Simulation summary

vdW-DF2 gives NiCu<sub>2</sub> in P-3m1 a volume of the conventional unit cell (Z = 1) of 37.51 Å³. DFT (PBEsol) predicts that Sb<sub>2</sub>Te<sub>3</sub> in Immm has a volume of the conventional unit cell of 611.9 Å³ and a number of atoms in the cell of 20.